Computed values

Cu₂Pd₂Sb (space group R3̄m), 121Sb nuclear gamma resonance (NGR) spectrum | r²SCAN | isomer shift against InSb (Sb): 1.40 mm/s | quadrupole coupling (Sb): -3.21 mm/s | field gradient Vzz (Sb): 7.31 ×10²¹ V/m² | field gradient's asymmetry (Sb): 0.00
CuAu-type GaInAs₂, sulfur incorporated on the arsenic sublattice paired with a gallium vacancy, an ordered alloy | HSE06 | transition level above valence band (-1/-2): 0.36 eV | transition level below conduction band (-1/-2): 0.27 eV
FeCo4Ga5 (space group P4/mmm) | PBEsol+DMFT at 600 K with a fixed double counting | magnetic ions' share of the states at the poorer edge of the gap by DMFT, taken as 0 if there is no gap or a wide band sets it: 0.00 %
PbLiSbS₃ (space group P2₁/m) | r²SCAN | electron mass (along b): 0.18 m_e | electron mass (at 9° from a): 0.33 m_e | electron mass (at 9° from the normal to the ab plane): 1.2 m_e
La2YbPdPt2Sn3 (space group Amm2) | r²SCAN | nearest neighbours (Pd–Sn): 2.80 Å | nearest neighbours (Pt–Sn): 2.86 Å | nearest neighbours (Yb–Pt): 3.08 Å | nearest neighbours (La–Pt): 3.09 Å
SnCrAgCl₆ (space group P312) | r2SCAN+U+rVV10 | electron density of states mass: 2.8 m_e | effective density of conduction states at 300 K: 1.2e+20 per cm³ | distance to the next conduction band of its spin: 0.14 eV | hole mass: 1.3 m_e | hole density of states mass: 1.9 m_e | effective density of valence states at 300 K: 6.7e+19 per cm³
orthorhombic Cu₂GeSe₃ | HSE06 with spin–orbit coupling | electron mass in the lightest direction: 0.15 m_e | electron mass in the heaviest direction: 0.30 m_e | electron density of states mass: 0.42 m_e | effective density of conduction states at 300 K: 6.8e+18 per cm³ | hole mass: 0.37 m_e | hole mass in the lightest direction: 0.17 m_e [experimental value: hole mass = 0.4 m_e]
Hf₂Sc₃N₄ (space group C2/m), (001) surface, 20.2 Å film | HISS (remark: doubtful: it includes the strain energy of another functional's geometry) | surface energy: 2.2 J/m2
WRh (space group P4/nmm) | LDA | elastic constant C33: 408.3 GPa | elastic constant C44: 159.4 GPa | Poisson's ratio (Hill average): 0.341 | longitudinal speed of sound in a polycrystal: 5.406 km/s | transverse speed of sound in a polycrystal: 2.652 km/s | elastic Debye temperature: 365.1 K
FeTi₅Sb₃ (space group P6₃/mcm) | r²SCAN | mean Bader basin volume (Ti): 11.8 Å³ | mean Bader basin volume (Fe): 16.8 Å³ | mean Bader basin volume (Sb): 27.4 Å³
zinc-blende ZnS (space group F4̄3m), selenium–vacancy pair moving on the sulfur sublattice, net charge 0 | r²SCAN (remark: The r2SCAN search in 64 sites also met a path whose top is at only about 2.9 eV; The lowest form's or the saddle's largest moves, in the smaller cell and then in HSE06, add up to over 0.8 Å, so HSE06's value is less sure) | migration barrier (in all three dimensions): 3.19 eV | top of the highest hop in which the guest moves: 2.72 eV
CaCsPS₄ (space group P2₁/m) | r2SCAN+rVV10 | field gradient Vzz (Cs): 6.79 ×10²¹ V/m² | field gradient's asymmetry (Cs): 0.32 | quadrupole coupling size (Cs): 0.563 MHz | highest NQR line (Cs): 0.119 MHz | field gradient Vzz (Ca): 1.63 ×10²¹ V/m² | field gradient's asymmetry (Ca): 0.86
AlScCu₂Se₄ (space group I4̄2m), +1% biaxial strain in the (001) plane | r²SCAN | static dielectric constant: 10
Al₃MnMg₂S₈ (space group R3̄m) | r²SCAN | mean Bader charge (Mg): 1.68 e | mean Bader charge (Mn): 1.37 e | mean Bader charge (Al): 2.37 e | mean Bader charge (S): -1.48 e
V₄P₂N (space group Pbam) | r²SCAN | interband ε2 (3 eV): 13 | interband ε2 (5 eV): 12
Cu₂Sr₃O₅ (space group Immm), at 300 K | r²SCAN | cubic forces at classical thermal displacements percent of harmonic: 16 | four phonon percent of heat carrying phonons scattering: 5 | tunnelling percent of conductivity: 5